1. C2Ni7Y3 (space group P63/mmc, hexagonal): GGA-PBE magnetic moment per formula unit 0.00 μB
2. Ba8Sr23MgO32 (space group Pmmm): PBE0 total spin moment 0.00 μB/formula unit
3. lithium iridate (Li2IrO3) (space group P-1, triclinic): r²SCAN net moment 0.00 μB/formula unit
4. ZrRhBi (space group F-43m): r2SCAN+rVV10 total spin moment per formula unit 0.00 μB
5. TlNi3S3 (space group R-3): r²SCAN net magnetic moment 0.00 μB/formula unit
6. GdUTe6 (space group Amm2): r2SCAN+rVV10 magnetic moment per formula unit 2.6 μB
7. BO3Sb (space group R3m, rhombohedral): r2SCAN+rVV10 net magnetisation per formula unit 0.00 Bohr magnetons
8. Li3MgV2Pd18 (space group I4mm): GGA-PBEsol total spin moment per formula unit 0.08 μB
9. AuF6Fe (space group P-1, triclinic): r2SCAN+rVV10 (remark: other calculations of this phase find no net moment) magnetic moment 5.00 μB/formula unit
10. BLiO4Zn2 (space group Pc, monoclinic): r²SCAN magnetic moment 0.00 μB per formula unit
11. Cs2(ClO4)2·H2O (space group P1): r2SCAN+rVV10 net magnetic moment 0.00 μB per formula unit
12. Co24Pt5 (space group I-43m, cubic): GGA-PBEsol total spin moment per formula unit 41.95 μB
13. Ba2NiSn3 (space group P-62m): r²SCAN total spin moment per formula unit 0.00 μB
14. Br2CNP (space group P21, monoclinic): r2SCAN+D4 magnetic moment 0.00 μB per formula unit
15. BaCuKSe4Sn (space group I222, orthorhombic): r²SCAN total magnetic moment per formula unit 0.00 μB
16. SSeV (space group Cm, monoclinic): r2SCAN+D3(BJ) (remark: another spin order may be lower) magnetic moment 0.99 μB per formula unit
17. YTiSb (space group P4/nmm): r²SCAN net magnetic moment 0.00 μB per formula unit
18. Mn2Al3Si3O11(OH)3 (space group P21/m): r2SCAN+D4 (remark: in its own antiferromagnetic order) magnetic moment 0.00 μB/formula unit
19. Ca11ThC24 (space group C2/m): r2SCANh total magnetic moment 0.00 μB/formula unit
20. Nb2CrFe (space group P4/mmm): r²SCAN net magnetic moment 1.21 μB per formula unit
21. Cd2Cr3IrS8 (space group Pmma, orthorhombic): r²SCAN magnetic moment 0.00 μB/formula unit
22. TlMnBO3 (space group P63/mmc): r²SCAN magnetic moment 0.00 μB per formula unit
23. Al5InSb6 (space group Cm, monoclinic): r2SCAN+rVV10 net magnetic moment 0.00 μB/formula unit
24. Pt2Sc3Y2 (space group C2/m, monoclinic): r²SCAN net moment 1.95 μB/formula unit